Calculated properties

When YSc2N in R-3m is calculated with r²SCAN, the magnetic moment per atom is 0.00 Bohr magnetons per atom.
We ran r²SCAN on Sc3Cu2Ge4 in C2/m and found that its bare intraband plasma frequency ħω_p is 3.22 eV, its lowest unscreened intraband plasma energy over electric-field directions is 2.68 eV, its lowest plasmon frequency is 16.21 eV, its solar absorptance αs (opaque) is 47 %, its T_vis of a 10 nm film is 21 % and its hyperbolic spectral bandwidth Δ(ħω) is 0.00 eV.
When MoSi2 (001) with a Ta (110) overlayer is calculated with r²SCAN+rVV10, the interface spacing is 1.91 Å.
We ran HSE06+D3 on Mg3VS4 in Pm-3m and found that its V/N is 16.4 A^3/atom.
When TaNiRh2 in P4/mmm is calculated with r²SCAN, the shear modulus G is 137 GPa, the modulus of elasticity in tension is 351 GPa, the Poisson's ratio ν is 0.28, the theoretical density is 13.5 g cm⁻³, the bulk modulus B is 266 GPa and the universal anisotropy index A^U is 0.38.
When Mg2MnTaO6 in P1 (at 300 K) is calculated with r²SCAN+U, the phonon thermal conductivity (κph) is 7.2 W m-1 K-1, the phonon thermal conductivity of the isotopically pure crystal is 7.2 W m-1 K-1, the phonon thermal conductivity κph in grains of size 100 nm is 4.4 W m-1 K-1, the lattice thermal diffusivity is 2.5 mm²/s, the heat capacity at constant volume (Cv) is 2.93 MJ/(m³ K) and the anharmonic phonon linewidth as a percentage of phonon frequency (weighted by heat capacity) is 1.7.
We ran r²SCAN+U on Zn3Cr4(PO4)6 in P-1 and found that its elastic modulus c24 is 11.5 GPa, its elastic modulus c25 is -8.7 GPa, its elastic modulus c26 is -6.1 GPa, its elastic modulus c34 is -0.7 GPa, its elastic modulus c35 is -11.0 GPa and its elastic modulus c36 is -6.1 GPa.
When CaMn2PN in Cmcm is calculated with r²SCAN and HSE06, the electronic contribution to the dielectric constant is 11.3, the phonon contribution to the static permittivity is 5.41, the index of refraction is 3.36, the birefringence is 0.323, the below-gap reflectance is 0.293 and the electronic polarizability is 13.4 Å³ per formula unit.
When Fm-3m RbF(100) on P4/nmm Bi2OS2(001) is calculated with r²SCAN+rVV10, the work of separation per unit area is 0.360 J m-2, the shortest distance across the interface is 3.29 Å and the interface dipole potential is -1.59 eV.
When ZrGeTe in P4/nmm is calculated with r²SCAN, the TCR at 300 K is 0.37 % per K, the ρ(77 K) is 2.7 μΩ cm, the electrical resistivity ρ at 300 K of a 8 nm wire oriented along the most favourable of the three axes is 38 μΩ cm, the current-weighted average electron MFP ⟨ℓ⟩ at 300 K is 16 nm, the Drude scattering time τ at 300 K is 21 fs and the electronic heat conductivity λe at 300 K by the Wiedemann–Franz–Lorenz law is 38 W m-1 K-1.
We ran r²SCAN on ErNi2B2 in C2/c (remark: metallic, and in good metals electrons carry most of the heat) and found that its B/G ratio is 2.38, its longitudinal acoustic velocity is 5.65 km/s, its shear wave velocity is 2.93 km/s, its mean sound speed is 3.28 km/s, its Debye characteristic temperature is 430 K and its minimum lattice thermal conductivity κ_min is 1.2 W m-1 K-1.
We ran HSEsol on AgZn5 in I4/mcm and found that its computed energy gap is 0.00 eV.
When BaY2Si2O7F2 in P-1 is calculated with r²SCAN, the electron Fröhlich coupling constant is 3.43, the electron polaron binding energy is 210 meV, the electron effective mass including polaronic renormalisation is 1.9 m_0, the Fröhlich polaron coupling constant for holes is 12.3 and the average longitudinal optical (LO) phonon energy is 58 meV.
When Hf3CoNi2Al3 in P-62m is calculated with r²SCAN, the bare intraband plasma frequency ħω_p is 3.41 eV, the lowest unscreened intraband plasma energy over electric-field directions is 2.00 eV, the lowest plasmon frequency is 16.96 eV, the solar absorptance αs (opaque) is 44 %, the T_vis of a 10 nm film is 16 % and the hyperbolic spectral bandwidth Δ(ħω) is 0.00 eV.
When the Se_i defect in Cd2SeS in P-4m2 is calculated with r²SCAN+rVV10 with HSE06 band edges, the ZPL (e⁻ capture at q = +1) is 1.26 eV, the relaxation energy for electron capture in charge state +1 is 0.40 eV, the avg. phonon energy (e⁻ capture at q = +1) is 24 meV, the lower bound on the electron–phonon coupling strength (Huang–Rhys S) for electron capture at defect charge +1 is 16.3, the classical ΔEb for nonradiative electron capture at charge +1 is 0.47 eV and the vertical emission energy for radiative electron capture by the +1 state is 0.86 eV.
When Sr3ErRhO6 in R-3c (at 300 K) is calculated with r²SCAN, the percentage ratio of third-order to harmonic forces under classical thermal sampling is 14, the four-phonon percentage of the total scattering rate of heat-carrying phonons is 5 and the wave-like tunneling share of κL in percent is 7.
We ran r²SCAN on Mg3TeO6 in R3 and found that its elastic modulus c15 is 0.3 GPa.
We ran r²SCAN+rVV10 shifted to the HSE06 gap on Fr3KPo2 in P-4m2 and found that its computed onset–gap separation (E_onset − E_gap) is 0.58 eV, its direct absorption edge (α = 10 μm⁻¹) is 2.95 eV, its linear absorption coefficient (direct transitions, 589 nm) is 0.074 per μm and its ideal solar conversion efficiency of a 0.5 micron thick PV cell without phonon-assisted absorption is 13.1 %.
When melt-quenched amorphous Ge50Si14Te15Se21 (at.%) is calculated with r²SCAN+rVV10 (remark: a learned potential made the glass), the mass per unit volume is 4.77 g cm⁻³.
When CuGa2AsSe2 in Cmc2_1 is calculated with r²SCAN, the VBM-referenced center of mass of the occupied As 4s partial DOS is -10.96 eV, the number of 4p electrons per arsenic atom in filled states is 3.9, the VBM-referenced center of mass of the occupied As 4p partial DOS is -2.97 eV, the number of 4p electrons per selenium atom in filled states is 4.5 and the VBM-referenced center of mass of the occupied Se 4p partial DOS is -4.32 eV.
When PdF2 in P2_1/c is calculated with r²SCAN and r²SCAN+rVV10, the highest polar LO phonon frequency is 577 cm-1.
We ran r²SCAN with HSE06 band edges on the Ag/BAs (110) interface (remark: this method failed a lab check: a barrier's change between two contacts on one III–V crystal; this method failed a lab check: a barrier's change between two nitrides or other such compounds on Si or Ge) and found that its Schottky barrier to the conduction band is 1.42 eV and its Schottky barrier to the valence band is 0.34 eV.
When InGeTe3 in P-31m is calculated with r²SCAN+rVV10, the In phonon band center is 93 cm-1, the Ge phonon band center is 190 cm-1 and the Te phonon band center is 98 cm-1.
We ran r²SCAN on Mg2HfFeRh4 in P4/mmm (remark: metallic, and in good metals electrons carry most of the heat) and found that its B/G ratio is 1.97, its longitudinal acoustic velocity is 5.44 km/s, its shear wave velocity is 2.99 km/s, its mean sound speed is 3.34 km/s, its Debye characteristic temperature is 404 K and its minimum lattice thermal conductivity κ_min is 1.1 W m-1 K-1.